Simulation summary

intermetallic Y3RhPt (P21/c, no. 14) was studied in DFT-r2SCAN, where its Y 4d electron count per atom (filled states) equals 1.9, its centroid of the occupied Y 4d PDOS (E_F = 0) equals -2.21 eV, its Rh 4d electron count per atom (filled states) equals 8.5, its centroid of the occupied Rh 4d PDOS (E_F = 0) equals -2.56 eV, its Pt 5d electron count per atom (filled states) equals 9.0 and its centroid of the occupied Pt 5d PDOS (E_F = 0) equals -3.64 eV.